Simulation summary

TiBa₂S₄ (No. 62), (100) slab, outermost layer Ba, subsurface 2 S, S, Ti and BaS, from the bulk band edges
functional: HSE06
surface ionization energy: 5.8 eV

ZrSrGe₂O₇ (No. 5), (100) slab, outermost layer GeO, subsurface O, from the bulk band edges
functional: HSE06
surface ionization energy: 8.9 eV

GaMg₂PN₄ (No. 31), (110) slab, outermost layer Ga, subsurface N, from the bulk band edges
functional: r2SCAN
surface ionization energy: 4.5 eV

AlInCu₂S₄ (No. 121), (102) slab, outermost layer S, subsurface Cu₂InAlS₂, from the bulk band edges
functional: r2SCAN
surface ionization energy: 5.3 eV

Hg₅S₂Se₂Te (No. 119), (100) slab, 4.3 Å film
functional: HSE06
surface ionization energy: 5.6 eV

Ga₂SeS (No. 164), (0001) slab, outermost layer Se, subsurface Ga, from the bulk band edges
functional: r2SCAN+rVV10
surface ionization energy: 5.5 eV

BaSrMnWO6 (F-43m), (100) surface, ending in O over BaSr, from the bulk band edges
functional: HSE06
surface ionization energy: 3.9 eV

SnAgLa₃S₇ (No. 173), (112̄0) slab, outermost layer La, subsurface S, from the bulk band edges
functional: HSE06
surface ionization energy: 4.9 eV